r2SCAN predicts that Sr2Cu16Zn (R3m) has a nearest neighbours (Cu–Zn) of 2.41 Å, a nearest neighbours (Cu–Cu) of 2.45 Å and a nearest neighbours (Sr–Cu) of 3.09 Å.
r2SCAN gives KTbP4O12 (P21) an electron density of states mass of 0.54 m_e, an effective density of conduction states at 300 K of 9.9e+18 per cm³, a distance to the next conduction band of 0.67 eV, a hole mass of 5.5 m_e, a hole density of states mass of 7.6 m_e and an effective density of valence states at 300 K of 5.3e+20 per cm³.
r2SCAN+D3(BJ) predicts that Li2ZnSnS4 (I-42m) has an electron effective mass of 0.29 electron masses.
r2SCAN predicts that VFe5Si4 (P4/mmm) has an electrons per atom (filled shells, V 3d) of 3.9, a band centre from the Fermi level (filled shells, V 3d) of -2.46 eV, an electrons per atom (filled shells, Fe 3d) of 7.2, a band centre from the Fermi level (filled shells, Fe 3d) of -2.37 eV, an electrons per atom (filled shells, Si 3p) of 2.8 and a band centre from the Fermi level (filled shells, Si 3p) of -5.78 eV.
r2SCAN+U gives KNi(SeO4)2 (P-1) a largest spin moment within a sphere of 1.10 μB.
PBEsol predicts that MoAl2 (Pmmn) (cell parameters taken from TiAl2) has a density of states within about 0.2 eV of the Fermi level of 0.573 states/eV per atom, a Drude plasma energy (mean over directions) of 4.864 eV and a resistivity times mean free path, ρλ (mean over directions) of 12.24 10⁻¹⁶ Ω m².
r2SCAN gives LaNiAsN (P4/nmm) a plasma frequency of 3.28 eV, a rms Fermi velocity of 4.43 ×10⁵ m/s, a resistivity times mean free path of 21.0 ×10⁻¹⁶ Ω m², a lowest plasma frequency of 2.13 eV, a highest plasma frequency of 3.73 eV and a resistivity times mean free path along best axis of 16.9 ×10⁻¹⁶ Ω m².
r2SCAN predicts that Ta4Rh5Sb5 (I-4) (T = 300 K) has a frequency below which heat is carried (50%) of 45 cm-1 and a frequency below which heat is carried (90%) of 107 cm-1.